Computed values

β-acetonitrile (C2H3N) (space group No. 36) by MN15-L (remark: doubtful) -> electron effective mass m* 1.50 m_0
triclinic CsTlVS3 (cesium thallium vanadium sulfide) (space group No. 2) by r2SCAN+rVV10 -> electron effective mass m* 3.50 m_0
CsBiGeO4 (space group P21/m) by r2SCAN -> electron effective mass m* 1.10 m_0
Rb2ZnTiS4 (space group Fddd) by r2SCAN+rVV10 -> electron effective mass m* 2.40 m_0
monoclinic KRbLi2ZrTe4 (space group No. 3) by PBEsol -> electron effective mass m* 0.96 m_0
rhombohedral Na4Er3TmSe8 (sodium erbium thulium selenide) (space group No. 166) by r2SCAN+rVV10 -> electron effective mass m* 0.51 m_0
orthorhombic InAlBP3 (space group No. 31) by HSE06 -> electron effective mass m* 0.35 m_0
monoclinic C7H8FNO2S (space group No. 14) by r2SCAN+rVV10 -> electron effective mass m* 2.20 m_0
orthorhombic Ho3GaS6 (holmium gallium sulfide) (space group No. 36) by r2SCAN -> electron effective mass m* 0.86 m_0
monoclinic InIrSe3 (indium iridium selenide) (space group No. 12) by r2SCAN -> electron effective mass m* 0.30 m_0
triclinic C9H6N2OS2 (space group No. 2) by r2SCAN+rVV10 -> electron effective mass m* 3.10 m_0
tetragonal CsLiGa2S4 (cesium lithium gallium sulfide) (space group No. 82) by PBEsol -> electron effective mass m* 0.34 m_0
rhombohedral Ti2Ni2GeSi (space group No. 160) by WC -> electron effective mass m* 0.91 m_0
orthorhombic Ba2MgSe3 (barium magnesium selenide) (space group No. 71) by LAK -> electron effective mass m* 0.45 m_0
monoclinic K2HoScTe4 (potassium holmium scandium telluride) (space group No. 10) by r2SCAN+rVV10 -> electron effective mass m* 0.68 m_0
Rb2CdSnTe4 (space group I-42m) by r2SCAN+rVV10 -> electron effective mass m* 0.36 m_0
trigonal Sc2S3 (scandium sulfide) (space group No. 164) by r2SCAN+rVV10 -> electron effective mass m* 0.70 m_0
trigonal InAlN2 (indium aluminum nitride) (space group No. 156), uniaxially strained by +1.5% along [0001], zero transverse strain by LAK -> electron effective mass m* 0.18 m_0
Ruddlesden-Popper Sr2TiO4 by r2SCAN -> electron effective mass m* 0.68 m_0
orthorhombic PtSnTe (platinum tin telluride) (space group No. 29) by HSE06 with spin–orbit coupling -> electron effective mass m* 0.42 m_0
orthorhombic LiMgInO3 (lithium magnesium indium oxide) (space group No. 44) by PBEsol -> electron effective mass m* 0.31 m_0
orthorhombic C6H18AlCl3N2 (space group No. 62), uniaxially strained by +2% along [100], zero transverse strain by r2SCAN+D4 -> electron effective mass m* 1.12 m_0
monoclinic RbSc5Te8 (rubidium scandium telluride) (space group No. 12) by r2SCAN+rVV10 -> electron effective mass m* 0.77 m_0
rhombohedral In3ScO6 (indium scandium oxide) (space group No. 148), +3.6% [11-20]/[0001] shear strain by PBEsol -> electron effective mass m* 0.25 m_0
rhombohedral RbYO2 (rubidium yttrium oxide) (space group No. 166) by r2SCAN -> electron effective mass m* 0.60 m_0
Rb4K3LiBr8 (space group R-3m) by r2SCAN+rVV10 -> electron effective mass m* 0.39 m_0
ZnTlAs3O6 (space group R3) by OFR2 -> electron effective mass m* 0.72 m_0
monoclinic Li4Ba2SrCaP4 (space group No. 12), +0.75% uniaxial strain parallel to [100] by r2SCAN (remark: doubtful) -> electron effective mass m* 0.52 m_0
Rb3SF (space group P4/mbm) by r2SCAN+rVV10 -> electron effective mass m* 0.34 m_0
monoclinic NaTl5I6 (sodium thallium iodide) (space group No. 12) by r2SCAN+rVV10 -> electron effective mass m* 0.35 m_0
tetragonal CsRbSr2P2 (cesium rubidium strontium phosphide) (space group No. 99) by vdW-DF3-opt1 -> electron effective mass m* 0.26 m_0
tetragonal LiAcOI2 (space group No. 129) by r2SCAN+rVV10 -> electron effective mass m* 0.60 m_0